DFT results

Calculations on SrN2 (I4/mmm) with PET-OMAD-S (machine-learned potential) yield a lowest zone-center optical phonon frequency (negative if imaginary) of 246.0 cm-1, an isotropically averaged linear thermal expansion coefficient (TEC) at 300 K of 14.06 ppm/K, a linear thermal expansion coefficient perpendicular to the c axis at 300 K of 19.25 ppm/K, a linear expansion coefficient α∥c at 300 K of 3.686 ppm/K, a heat-capacity-weighted average of the mode Grüneisen parameters at 300 K of 1.374 and an isobaric heat capacity at 300 K of 61.38 J/(mol K).